Computed values

formula & space group & theory & relative contribution of polar optical phonons to hole scattering in the pure crystal at 600 K [%] & thermoelectric power factor (PF) anisotropy ratio, best/worst axis, with hole doping optimized for the best axis (AMSET, T = 600 K) & peak thermoelectric power factor (PF) for holes along the most favorable axis calculated with AMSET at 600 K [μW/(cm K²)] & AMSET-predicted p-type electrical conductivity at a carrier density of 10¹⁹ cm⁻³ and T = 600 K [S/cm] & hole mobility at p = 10¹⁹ cm⁻³ and 600 K (AMSET) [cm2/V·s] \\
\hline
Cd2Ge2AsP3 & C2 & AMSET without the carriers' screening of phonons (r2SCAN's bands fitted to HSE06's, with spin-orbit coupling) & 93 & 1.2 & 31.4 & 125 & 78 \\